Computed values

MgY2InO (space group No. 123) by r2SCAN+rVV10 (remark: doubtful: it includes the strain energy of another functional's geometry) => E_mix (ref. MgY3O and MgIn3O, both Pm-3m) -240.3 meV per atom